DFT results

r2SCAN meta-GGA predicts that Tb<sub>2</sub>Ni<sub>12</sub>As<sub>7</sub> in P-6 has a number of electrons in occupied 5d states per Tb atom of 2.5, a centre of gravity of the occupied Tb 5d states with respect to the Fermi energy of -3.32 eV, a number of electrons in occupied 3d states per Ni atom of 8.9, a centre of gravity of the occupied Ni 3d states with respect to the Fermi energy of -2.11 eV, a number of electrons in occupied 4s states per As atom of 1.6 and a centre of gravity of the occupied As 4s states with respect to the Fermi energy of -12.62 eV.
r2SCAN meta-GGA predicts that Mg<sub>2</sub>PtBi in P4/mmm has a number of electrons in occupied 5d states per Pt atom of 9.5, a centre of gravity of the occupied Pt 5d states with respect to the Fermi energy of -3.37 eV, a number of electrons in occupied 6s states per Bi atom of 1.9, a centre of gravity of the occupied Bi 6s states with respect to the Fermi energy of -11.07 eV, a number of electrons in occupied 6p states per Bi atom of 3.8 and a centre of gravity of the occupied Bi 6p states with respect to the Fermi energy of -3.10 eV.
r2SCAN meta-GGA gives tetragonal KH<sub>2</sub>AsO<sub>4</sub> a number of electrons in occupied 4p states per As atom of 1.2, a band center ε_4p − E<sub>VBM</sub> of occupied As states of -4.05 eV, a number of electrons in occupied 2p states per O atom of 5.0 and a band center ε_2p − E<sub>VBM</sub> of occupied O states of -1.82 eV.
r2SCAN meta-GGA predicts that BaAg<sub>4</sub>Sb<sub>2</sub> in P4<sub>2</sub>/mnm has a number of electrons in occupied 5p states per Sb atom of 4.3 and a centre of gravity of the occupied Sb 5p states with respect to the Fermi energy of -2.54 eV.
r2SCAN meta-GGA predicts that Ac2PaPuN6 in P21/c has a number of electrons in occupied 6d states per Ac atom of 1.2, a band center ε_6d − E<sub>VBM</sub> of occupied Ac states of -2.55 eV, a number of electrons in occupied 5f states per Ac atom of 0.4, a band center ε_5f − E<sub>VBM</sub> of occupied Ac states of -2.16 eV, a number of electrons in occupied 6d states per Pa atom of 1.9 and a band center ε_6d − E<sub>VBM</sub> of occupied Pa states of -3.10 eV.
r2SCAN meta-GGA predicts that NaVTeO<sub>6</sub> in P-31c has a number of electrons in occupied 3d states per V atom of 2.8, a band center ε_3d − E<sub>VBM</sub> of occupied V states of -3.08 eV, a number of electrons in occupied 5s states per Te atom of 0.7, a band center ε_5s − E<sub>VBM</sub> of occupied Te states of -8.66 eV, a number of electrons in occupied 5p states per Te atom of 1.2 and a band center ε_5p − E<sub>VBM</sub> of occupied Te states of -4.90 eV.
r2SCAN+U predicts that K<sub>2</sub>Pu<sub>2</sub>O<sub>7</sub> in P2<sub>1</sub>/m has a number of electrons in occupied 3p states per K atom of 6.0, a band center ε_3p − E<sub>VBM</sub> of occupied K states of -12.39 eV, a number of electrons in occupied 6d states per Pu atom of 1.5, a band center ε_6d − E<sub>VBM</sub> of occupied Pu states of -3.97 eV, a number of electrons in occupied 5f states per Pu atom of 4.7 and a band center ε_5f − E<sub>VBM</sub> of occupied Pu states of -2.44 eV.
r2SCAN meta-GGA predicts that LaAu<sub>3</sub>Ga<sub>2</sub> in C2/m has a number of electrons in occupied 5d states per La atom of 2.1, a centre of gravity of the occupied La 5d states with respect to the Fermi energy of -2.67 eV, a number of electrons in occupied 4f states per La atom of 0.2, a centre of gravity of the occupied La 4f states with respect to the Fermi energy of -2.05 eV, a number of electrons in occupied 5d states per Au atom of 9.6 and a centre of gravity of the occupied Au 5d states with respect to the Fermi energy of -4.95 eV.
r2SCAN meta-GGA predicts that ordered Sr<sub>0.5</sub>Ca<sub>0.5</sub>SiP<sub>2</sub> in I-4 has a number of electrons in occupied 3p states per Si atom of 2.5, a number of electrons in occupied 3p states per P atom of 4.2 and a band center ε_3p − E<sub>VBM</sub> of occupied P states of -2.72 eV.
r2SCAN+rVV10 gives C<sub>5</sub>H<sub>6</sub>BrNO<sub>4</sub>S in P2<sub>1</sub>/c a number of electrons in occupied 2p states per N atom of 1.9, a band center ε_2p − E<sub>VBM</sub> of occupied N states of -7.54 eV, a number of electrons in occupied 3p states per S atom of 1.8, a band center ε_3p − E<sub>VBM</sub> of occupied S states of -6.60 eV, a number of electrons in occupied 4p states per Br atom of 4.9 and a band center ε_4p − E<sub>VBM</sub> of occupied Br states of -2.10 eV.
r2SCAN meta-GGA predicts that LaRh<sub>2</sub>Sn<sub>4</sub> in Pnma has a number of electrons in occupied 5d states per La atom of 2.4, a centre of gravity of the occupied La 5d states with respect to the Fermi energy of -2.96 eV, a number of electrons in occupied 4f states per La atom of 0.2, a centre of gravity of the occupied La 4f states with respect to the Fermi energy of -1.78 eV, a number of electrons in occupied 4d states per Rh atom of 8.5 and a centre of gravity of the occupied Rh 4d states with respect to the Fermi energy of -2.65 eV.
r2SCAN meta-GGA gives Sr<sub>3</sub>Ag<sub>4</sub>Al<sub>4</sub> in I-43m a number of electrons in occupied 4d states per Ag atom of 9.8, a centre of gravity of the occupied Ag 4d states with respect to the Fermi energy of -5.54 eV, a number of electrons in occupied 3p states per Al atom of 2.8 and a centre of gravity of the occupied Al 3p states with respect to the Fermi energy of -2.69 eV.
r2SCAN meta-GGA gives La<sub>3</sub>Pd in Pnma a number of electrons in occupied 5d states per La atom of 2.2, a centre of gravity of the occupied La 5d states with respect to the Fermi energy of -1.20 eV, a number of electrons in occupied 4f states per La atom of 0.1, a centre of gravity of the occupied La 4f states with respect to the Fermi energy of -1.36 eV, a number of electrons in occupied 4d states per Pd atom of 9.1 and a centre of gravity of the occupied Pd 4d states with respect to the Fermi energy of -3.59 eV.
r2SCAN meta-GGA predicts that Ca<sub>2</sub>Rh<sub>5</sub>AlB<sub>2</sub> in P4/mbm has a number of electrons in occupied 4d states per Rh atom of 8.4, a centre of gravity of the occupied Rh 4d states with respect to the Fermi energy of -2.64 eV, a number of electrons in occupied 3p states per Al atom of 2.3, a centre of gravity of the occupied Al 3p states with respect to the Fermi energy of -3.01 eV, a number of electrons in occupied 2p states per B atom of 2.4 and a centre of gravity of the occupied B 2p states with respect to the Fermi energy of -4.03 eV.
r2SCAN+rVV10 predicts that Rb<sub>3</sub>PaPo<sub>4</sub> in Cmmm has a number of electrons in occupied 6p states per Po atom of 4.6 and a band center ε_6p − E<sub>VBM</sub> of occupied Po states of -1.44 eV.
r2SCAN+rVV10 gives SrLa<sub>2</sub>GaN in P4/mmm a number of electrons in occupied 4p states per Ga atom of 2.6, a centre of gravity of the occupied Ga 4p states with respect to the Fermi energy of -0.74 eV, a number of electrons in occupied 2p states per N atom of 4.1 and a centre of gravity of the occupied N 2p states with respect to the Fermi energy of -2.72 eV.
r2SCAN meta-GGA predicts that Sc<sub>3</sub>Ru<sub>3</sub>Ge<sub>2</sub>As in P-62m has a number of electrons in occupied 3d states per Sc atom of 1.9, a centre of gravity of the occupied Sc 3d states with respect to the Fermi energy of -2.27 eV, a number of electrons in occupied 4d states per Ru atom of 7.4, a centre of gravity of the occupied Ru 4d states with respect to the Fermi energy of -2.38 eV, a number of electrons in occupied 4s states per Ge atom of 1.4 and a centre of gravity of the occupied Ge 4s states with respect to the Fermi energy of -9.16 eV.
r2SCAN meta-GGA predicts that FeCo6Si3 in P21/m has a number of electrons in occupied 3d states per Fe atom of 6.6, a centre of gravity of the occupied Fe 3d states with respect to the Fermi energy of -3.76 eV, a number of electrons in occupied 3d states per Co atom of 7.9, a centre of gravity of the occupied Co 3d states with respect to the Fermi energy of -2.62 eV, a number of electrons in occupied 3p states per Si atom of 3.0 and a centre of gravity of the occupied Si 3p states with respect to the Fermi energy of -5.44 eV.
r2SCAN meta-GGA predicts that Cu<sub>5</sub>Au<sub>6</sub>Sb in P2/m has a number of electrons in occupied 3d states per Cu atom of 9.8, a centre of gravity of the occupied Cu 3d states with respect to the Fermi energy of -2.49 eV, a number of electrons in occupied 5d states per Au atom of 9.7, a centre of gravity of the occupied Au 5d states with respect to the Fermi energy of -4.83 eV, a number of electrons in occupied 5s states per Sb atom of 1.8 and a centre of gravity of the occupied Sb 5s states with respect to the Fermi energy of -9.65 eV.
r2SCAN meta-GGA predicts that LaMgCu<sub>2</sub>Si<sub>2</sub> in P-3m1 has a number of electrons in occupied 5d states per La atom of 2.4, a centre of gravity of the occupied La 5d states with respect to the Fermi energy of -2.26 eV, a number of electrons in occupied 4f states per La atom of 0.2, a centre of gravity of the occupied La 4f states with respect to the Fermi energy of -1.62 eV, a number of electrons in occupied 3d states per Cu atom of 9.7 and a centre of gravity of the occupied Cu 3d states with respect to the Fermi energy of -3.53 eV.
r2SCAN meta-GGA gives hexagonal Au1 Sn2 Sr2 Zn1 in P-6m2 a number of electrons in occupied 5p states per Sn atom of 3.9 and a centre of gravity of the occupied Sn 5p states with respect to the Fermi energy of -1.66 eV.
r2SCAN+rVV10 predicts that C<sub>4</sub>H<sub>7</sub>CdN<sub>3</sub>O<sub>6</sub>S in P-1 has a number of electrons in occupied 4d states per Cd atom of 10, a band center ε_4d − E<sub>VBM</sub> of occupied Cd states of -6.61 eV, a number of electrons in occupied 2p states per C atom of 2.1, a band center ε_2p − E<sub>VBM</sub> of occupied C states of -6.52 eV, a number of electrons in occupied 2p states per O atom of 4.8 and a band center ε_2p − E<sub>VBM</sub> of occupied O states of -4.12 eV.
r2SCAN+rVV10 predicts that C7H7ClCuN in P21/c has a number of electrons in occupied 2p states per N atom of 3.6, a band center ε_2p − E<sub>VBM</sub> of occupied N states of -5.30 eV, a number of electrons in occupied 1s states per H atom of 0.7, a band center ε_1s − E<sub>VBM</sub> of occupied H states of -6.37 eV, a number of electrons in occupied 3d states per Cu atom of 9.5 and a band center ε_3d − E<sub>VBM</sub> of occupied Cu states of -1.38 eV.
r2SCAN meta-GGA predicts that Y<sub>2</sub>Zn<sub>2</sub>Ge<sub>3</sub> in Cmcm has a number of electrons in occupied 4d states per Y atom of 2.2, a centre of gravity of the occupied Y 4d states with respect to the Fermi energy of -2.92 eV, a number of electrons in occupied 3d states per Zn atom of 9.9, a centre of gravity of the occupied Zn 3d states with respect to the Fermi energy of -8.25 eV, a number of electrons in occupied 4s states per Ge atom of 1.5 and a centre of gravity of the occupied Ge 4s states with respect to the Fermi energy of -9.15 eV.